Ca3Cu3(AsO4)4 in C2
functional: r²SCAN+U
energy above hull: 21 meV/atom
density: 4.09 g/cm³